r²SCAN+U predicts that CrSiO2 (P2/c) (remark: has imaginary modes; without LO-TO splitting) has a highest optical phonon frequency at Γ of 573 cm⁻¹.

r²SCAN gives the 119Sn Mössbauer spectrum of Au6InSn (No. 139) a chemical isomer shift of tin relative to SnO2 or CaSnO3 of 2.45 mm/s, an electric quadrupole splitting at the tin nucleus of 1.03 mm/s, an electric field gradient V_zz at Sn of -12.5 ×10²¹ V/m² and an asymmetry parameter of the electric field gradient at Sn of 0.00.

PET-OMat-S (machine-learned potential) predicts that Re4S4Te3Se (No. 160) ((0001) plane strained biaxially by +1%) has a V/N of 21.4 Å³/atom.

r²SCAN predicts that a (100)-oriented SrCu2S2 surface (No. 62) (terminated by half a plane of Sr, with S beneath) has an energy of occupied surface states above the valence band maximum of 0.49 eV and a scalar surface stress ½ Tr f (positive if tensile) of -0.7 N/m.

r²SCAN predicts that ReAl12 (No. 204) (remark: metallic, and in good metals electrons carry most of the heat) has a bulk modulus divided by modulus of rigidity of 1.23, a speed of sound (longitudinal) of 7.37 km s⁻¹, a transverse speed of sound of 4.60 km s⁻¹, a mean sound speed of 5.07 km s⁻¹, a Debye temp. of 598 K and a lower limit of lattice thermal conductivity of 1.4 W m-1 K-1.

r²SCAN predicts that Sc14HfNb (No. 38) has a size of the spin moment per niobium atom with spin-orbit interaction included of 0.34 Bohr magnetons and a total spin moment M_spin with spin–orbit coupling (SOC) of 5.70 μB per formula unit.

r²SCAN predicts that UPd5Al2 (No. 139) has a K_0 of 149 GPa.

r²SCAN predicts that PdAgAuBi (No. 216) has an unscreened Drude plasma energy of 5.40 eV, an energy of the lowest-lying plasmon of 11.12 eV, a solar energy absorption of an opaque layer of 39 %, a fraction of daylight transmitted by a 10-nm-thick film of 16 % and an average interband ε₂ between 800 and 2500 nm of 20.

HSE predicts that a random alloy of CaSrO (Ca content 36.9%) (No. 225) has a computed E_gap with SO coupling of 4.91 eV, a computed smallest direct band-gap energy E_g,dir of 5.09 eV and a computed band-gap bowing of 0.23 eV.

PET-MAD-S 1.6 (machine-learned potential) gives Ba4SbAsH2 (No. 74) a K_0 of 33 GPa.

r²SCAN+rVV10 gives C10H22N2O (C2/c) a V/N of 7.3 Å³/atom.

GGA-PBEsol gives Hf2SiGe (No. 31) a V/N of 17.2 Å³/atom.

r²SCAN+rVV10 with HSE06 band edges predicts that Ge vacancy in RbGe3As3 (Pnma) (site 4c at 0.41 0.25 0.74) (remark: further charges may be stable) has a ZPL for capture of a valence-band hole (initial charge state -1) of 0.63 eV, a lattice reorganization energy λ (h⁺ capture, initial q = -1) of 0.27 eV, a ⟨ħω⟩ (h⁺ capture, initial q = -1) of 12 meV, a lower limit of the Huang-Rhys parameter for hole capture at q = -1 of 21.9, a classical barrier for nonradiative hole capture in charge state -1 of 0.12 eV and a PL peak position for radiative hole capture by the -1 charge state of 0.37 eV.

HSE gives Ca on Al's site in amorphous HfAl2O5 (remark: this method missed its lab check; a learned potential made the glass) a σ[ε_vert(0→-1) − E_VBM] over sites of 0.32 eV.

r²SCAN shifted to the HSE06 gap gives NaV2O6H (No. 15) a n(589 nm, E ⊥ ab) of 1.90, a n_a(589 nm) of 2.00 and a real part of the refractive index for E ∥ b at 589 nm of 2.00.

GGA-PBEsol gives MgZnO2 (No. 129) ((001) plane strained biaxially by -1%) a V/N of 9.4 Å³/atom.